Calculated properties

compound, symmetry, functional, result
Co3Ni2Ru, No. 164, DFT-PBE, volume of the unit cell 69.19 Å³; number of formula units Z 1
NaLi2VO4, Pmn21, DFT-PBE, volume of the unit cell 193.3 Å³; number of formula units Z 2
NpF3, No. 176, HSEsol, cell volume V (Z = 2) 125.1 Å³; volume per atom 15.64 Å³
PrMn2Si2B, No. 123, DFT (r2SCAN), unit cell volume (Z = 1) 91.86 Å³
MoCu, No. 123, PET-OMAD-S (machine-learned potential), volume of the conventional unit cell (2 atoms) 26.73 Å³
ordered BeMgS0.5Te1.5, No. 25, HISS, cell volume (8 atoms) 199.2 Å³
W2IrRu, P4/mmm, PET-OMAD-S (machine-learned potential), unit cell volume 58.51 Å³; number of atoms in the cell 4
GdCoSi2, No. 63, DFT (r2SCAN), unit cell volume (Z = 4) 261.4 Å³
eta-AuSn4, Ccce, r2SCAN+rVV10, unit-cell volume 500.6 Å³; number of atoms in the cell 20; volume per atom 25.03 Å³
Ba3B2As4, No. 19, PET-OMat-S (machine-learned potential), volume of the unit cell 1174 Å³; number of formula units Z 4
Cr2MoVN4, No. 187, DFT (r2SCAN), cell volume (Z = 1) 69.50 Å³
NiAlB, No. 62, DFT-PBE, conventional cell volume (12 atoms) 120.5 Å³; volume per atom 10.04 Å³
ordered CuGa0.5Al0.5Se2, No. 82, DFT (r2SCAN), unit cell volume (16 atoms) 347.4 Å³
Lu7TiTa8O32, No. 5, r2SCANh, volume of the conventional unit cell 1155 Å³; number of atoms in the cell 96
ordered CsVTe0.5S0.5Se2, No. 1, hybrid DFT (HSE06), cell volume V (10 atoms) 329.0 Å³; volume per atom 32.90 Å³
Zr5Si3, No. 140, DFT (r2SCAN), volume of the unit cell (32 atoms) 611.5 Å³; volume per atom 19.11 Å³
Sr2NiSbO6, No. 87, r2SCAN+U, unit cell volume 243.2 Å³; number of formula units Z 2
In2SeS, No. 156, r2SCAN+rVV10, volume of the unit cell 129.0 Å³; number of formula units Z 1; volume per atom 32.25 Å³
Ca3Mg7Ag4, No. 12, DFT (r2SCAN), conventional cell volume (Z = 2) 666.4 Å³
Y4Sc3, No. 148, DFT (r2SCAN), "volume of the unit cell (hexagonal axes, Z = 6) 1242 Å³"
Y5O7, No. 12, PET-OMat-S (machine-learned potential), unit-cell volume (Z = 2) 331.1 Å³
LaZnGe, No. 74, DFT-PBEsol, unit-cell volume (12 atoms) 269.7 Å³
Ga2AlAs3, No. 36, DFT-PBEsol, cell volume V (24 atoms) 545.2 Å³; volume per atom 22.72 Å³
BaGe2Te3Se2, Fd-3m, r2SCAN+rVV10, unit cell volume (128 atoms) 4146 Å³; volume per atom 32.39 Å³